compound & symmetry & system & functional & remark & result \\
\hline
Ca5InGa2 & I4/mcm & - & r2SCAN meta-GGA & - & Fermi-level DOS projected onto Ca 3d orbitals (per eV per Ca atom) 0.37; Fermi-level DOS projected onto In 5s orbitals (per eV per In atom) 0.006; Fermi-level DOS projected onto In 5p orbitals (per eV per In atom) 0.46; Fermi-level DOS projected onto Ga 4s orbitals (per eV per Ga atom) 0.007; Fermi-level DOS projected onto Ga 4p orbitals (per eV per Ga atom) 0.81 \\
Cs$_{2}$SiSe$_{4}$ & C2/m & - & r²SCAN+rVV10 & - & hole mass along the b-axis 0.48 mₑ; effective hole mass along a direction 9° from the a axis 3.5 mₑ; hole mass 9° off the ab-plane normal 15 mₑ \\
TlSn$_{2}$Cl$_{6}$ & C2/m & - & r²SCAN+rVV10 & - & luminous transmittance T$_{lum}$ for a 10 nm thin film 97 %; width of the energy range where the principal components of Re ε differ in sign 2.03 eV; average imaginary part of the interband relative permittivity (800–2500 nm) 0.05 \\
amorphous ZnSnO3 & - & Ga on Zn's site, mean over sites, Fermi level at the valence band's top, against α-Ga and hcp Zn & r2SCAN meta-GGA & the same calculation in HSE06 failed its lab check; a learned potential made the glass; only 1 of 6 sites gave a value & formation energy of the defect with charge -1 1.61 eV \\
Ag$_{8}$BiSe$_{6}$ & R$\bar{3}$ & - & r2SCAN meta-GGA & - & average imaginary part of the interband relative permittivity (800–2500 nm) 1.7 \\
sinkankasite MnAl(HPO$_{4}$)$_{2}$(OH)·6H$_{2}$O & - & - & r²SCAN+U+rVV10 & - & E$_{VBM}$ − E$_{VBM}$(opposite spin) 1.45 eV; energy of the other spin channel's band edge above the conduction band minimum 0.13 eV \\
Zr$_{2}$RhAu$_{6}$ & C2/m & - & r2SCAN meta-GGA & - & DOS at the Fermi level 0.37 per eV per atom \\
K$_{2}$SiSeS$_{2}$ & C2/m & - & r²SCAN+rVV10 & - & first-neighbor distance r(Si–S) 2.07 angstrom; first-neighbor distance r(Si–Se) 2.22 angstrom; first-neighbor distance r(K–S) 3.18 angstrom \\
Y$_{3}$P$_{2}$Se & I4/mmm & - & r2SCAN meta-GGA & - & ρλ product along the least favorable axis 25.0 ×10⁻¹⁶ Ω m² \\
KTl$_{3}$MnV$_{2}$TeO$_{12}$ & P1 & - & r²SCAN+rVV10 & - & D$_{calc}$ 5.96 g/cm3; decomposition energy ΔE$_{d}$ (compound minus competing phases) 25 meV/atom; cohesive energy per atom 4.75 eV/atom \\
MoCrPt$_{6}$ & P4/mmm & biaxial ε$_{∥}$ = +1%, (100) plane & r2SCAN meta-GGA & - & net magnetization 0.58 Bohr magnetons per atom \\
ordered MoSe$_{0.5}$S$_{1.5}$ & P3m1 & Gd atom occupying a Mo lattice site (Gd$_{\mathrm{Mo}}$), Wyckoff position 1a at (0, 0, 0), chemical potentials most favourable to the defect & r²SCAN+rVV10 with HSE06 band edges & further charges may be stable & defect formation energy ΔH$_{D}$,q (q = 0, E$_{F}$ = E$_{V}$) 4.19 eV; defect formation energy ΔH$_{D}$,q (q = -1, E$_{F}$ = E$_{V}$) 4.27 eV \\